DFT results

According to r2SCAN, Sc₂MgRh (space group No. 123) has an unscreened plasma energy of the conduction electrons of 4.19 eV, a minimum principal-axis bare plasma energy ħω_p,min of 3.44 eV, an energy of the lowest plasmon mode of 11.51 eV, a plasmonic figure of merit −ε′/ε″ at 633 nm of 0.27, an absorptance averaged over the solar spectrum in the opaque limit of 43 % and a daylight transmission at 10 nm thickness of 35 %.
According to PET-OMat-S (machine-learned potential), MnRu₃ (space group No. 59) has an E_f of -0.01 eV atom⁻¹.
According to r2SCAN+rVV10 shifted to the HSE06 gap, KHgI₃·H₂O (space group No. 33) has a zero-frequency electronic refractive index of 2.04, an ε∞ of 4.16, a n at 589 nm of 2.17, an optical birefringence (λ → ∞) of 0.124, a 589 nm birefringence of 0.139 and an E_onset (direct absorption, α = 1/μm) of 2.70 eV.
At the HSE06 level, Li substituting for Co in Heusler MnCo2Si (space group Fm-3m) (1 in 16) (remark: doubtful: it includes the strain energy of another functional's geometry) shows a substitution energy of 0.80 eV.
According to r2SCAN, Mn₃Al₄Si₂ (space group No. 5) has a D_calc of 4.69 g/cm³, an energy relative to the most stable decomposition products of 95 meV atom⁻¹, a cohesive energy of the solid of 3.92 eV atom⁻¹ and a D(EF) of 0.42 per eV per atom.
At the r2SCAN level, Ti₄ZnInN₂ (space group No. 187) shows an E_f of -1.18 eV atom⁻¹.
At the HSE06 level, HfO₂ (space group No. 60) shows a calculated bandgap energy of 6.42 eV. Measurements on HfO2 (phase not stated) find a band gap of 5.6 eV.
At the r2SCAN+rVV10 level, Cs₂NaInP₂ (space group No. 72) shows a main component Vzz of the EFG tensor at P of -5.49 ×10²¹ V/m² and an electric field gradient asymmetry η at the phosphorus nucleus of 0.07.